Calculated properties

Crystal, Symmetry, experiment, Method, Result
Mg14ZnBi, Amm2, -, r²SCAN, shear modulus 18.0 GPa; Young's modulus 47.3 GPa; Poisson ratio 0.31; density 2.84 g/cm³; hydrostatic bulk modulus 41.3 GPa; universal anisotropy index 0.13
CaScTl, P6_3/mmc, -, r²SCAN, shear modulus 36 GPa; Young's modulus 86 GPa
ZnCo2Te4, Fd-3m, -, r²SCAN, shear modulus 36.1 GPa; Young's modulus 92.8 GPa; Poisson ratio 0.28; density 7.11 g/cm³; hydrostatic bulk modulus 71.9 GPa; universal anisotropy index 0.09
Rb2Te3, Pnma, -, r²SCAN+rVV10, shear modulus 8 GPa; Young's modulus 21 GPa
Rb2Pb2O3, I2_13, -, r²SCAN+rVV10, shear modulus 14 GPa; Young's modulus 35 GPa
Ti2RuAl3, P6_3/mmc, -, r²SCAN, shear modulus 98.4 GPa; Young's modulus 242 GPa; Poisson ratio 0.23; density 4.98 g/cm³; hydrostatic bulk modulus 150 GPa; universal anisotropy index 0.09
Sc4Co3Rh, Pmmm, -, r²SCAN, shear modulus 66.6 GPa; Young's modulus 166 GPa; Poisson ratio 0.25; density 6.04 g/cm³; hydrostatic bulk modulus 110 GPa; universal anisotropy index 0.06
Ba2YPaO6, Fm-3m, -, r²SCAN, shear modulus 65 GPa; Young's modulus 167 GPa
Ti5GaSn2, I4/mcm, -, r²SCAN, shear modulus 60.7 GPa; Young's modulus 155 GPa; Poisson ratio 0.27; density 6.34 g/cm³; hydrostatic bulk modulus 114 GPa; universal anisotropy index 0.37
Cs2MnS2, Ibam, -, r²SCAN, shear modulus 8 GPa; Young's modulus 20 GPa
hexagonal Sc3In, -, density = 4.38 g/cm³ (hexagonal), r²SCAN, shear modulus 42.7 GPa; Young's modulus 106 GPa; Poisson ratio 0.24; density 4.48 g/cm³; hydrostatic bulk modulus 67.5 GPa; universal anisotropy index 0.08
Sc2Cu3Si, P63/mmc, -, r²SCAN, shear modulus 75.7 GPa; Young's modulus 189 GPa; Poisson ratio 0.25; density 5.81 g/cm³; hydrostatic bulk modulus 125 GPa; universal anisotropy index 0.05